First-principles data

Q: What does DFT-PBEsol give for ordered In₀.₄Ga₀.₆As₀.₆Sb₀.₄ (space group Imm2)?
A: The lowest ω_opt(Γ) (< 0 if imaginary) is 37.24 cm^-1.

Task: estimate the DFT-PBEsol result for Co2NiAl3 (space group C2/m) (-4.5% biaxial strain in the (001) plane, other dimensions held).
Answer: lowest ω_opt(Γ) (< 0 if imaginary) 198.4 cm^-1

Task: estimate the MACE-MPA-0 (machine-learned potential) result for ordered Cd₀.₈Zn₀.₂S₀.₂Se₀.₈ (space group R3m).
Answer: lowest ω_opt(Γ) (< 0 if imaginary) 24.12 cm^-1

Q: What does PET-OMAD-S (machine-learned potential) give for ordered In₀.₂₅Al₀.₇₅As₀.₅Sb₀.₅ (space group R3m) (-3% equibiaxial strain in (0001))?
A: The lowest ω_opt(Γ) (< 0 if imaginary) is 37.27 cm^-1.